Computed values

[r2SCAN+rVV10] C5H6N4 [P-1]: bulk modulus K = 16 GPa
[DFT-r2SCAN] hexagonal Al₃PtSc₃Si₂ [P6̄2m]: bulk modulus K = 119 GPa